CdIn2GeN4 (I-42m) by r²SCAN → rms vibrational amplitude of nitrogen in the c direction at 298 K 0.078 Å, N RMS displacement ⊥ c at 298 K 0.073 Å
BiCoTeO6 (P-31c, trigonal) by r²SCAN+U → rms vibrational amplitude of oxygen in the c direction at 298 K 0.086 Å, O RMS displacement ⊥ c at 298 K 0.078 Å